{"compound": "AgV2S4 (silver vanadium sulfide)", "space_group": "C2/m", "method": "r2SCAN", "remark": "the magnetic order is undecided", "largest atomic magnetic moment [μB]": 1.38, "saturation magnetization [T]": 0.25, "magnitude of the spin polarization at the Fermi level [%]": 100, "energy of the lowest non-ferromagnetic order relative to the ferromagnetic state [meV per magnetic atom]": 0.0}
{"compound": "HoCuSnCl6 (holmium copper tin chloride)", "space_group": "R3", "method": "PBEsol", "static dielectric constant": 13.2}
{"compound": "intermetallic LaRhIn5", "space_group": "P4/mmm", "method": "phonons alone in PBEsol, at 300 K", "electronic mean free path ℓ at T = 300 K [nm]": 14.2}
{"compound": "V2OTe2", "space_group": "I4/mmm", "method": "r²SCAN+rVV10", "cell volume per atom [Å^3/atom]": 21.3}
{"compound": "MnClF", "space_group": "P2_1/c", "method": "r²SCAN+U", "net magnetization [μB/atom]": 0.00}
{"compound": "Hg3CrSe2F6", "space_group": "P-3m1", "method": "r²SCAN+U+rVV10", "enthalpy of formation [eV atom⁻¹]": -1.64}
{"compound": "L12 TaCo3", "space_group": "Pm-3m", "system": "+2% uniaxial strain along [001]", "method": "PBE", "density of states within about 0.2 eV of the Fermi energy [states/eV per atom]": 1.020, "average vF [10⁵ m/s]": 2.403, "strain energy [meV per atom]": 3.862, "uniaxial stress (tension positive) [GPa]": 5.048}
{"compound": "K2VF7 (potassium vanadium fluoride)", "space_group": "Pmmn", "method": "r²SCAN+rVV10", "enthalpy of formation [eV atom⁻¹]": -3.07}